DFT results

AuCu<sub>2</sub>GeTe<sub>4</sub> (Fmm2) by SevenNet-0 (machine-learned potential) → volume of the unit cell 901.0 Å³, number of formula units Z 4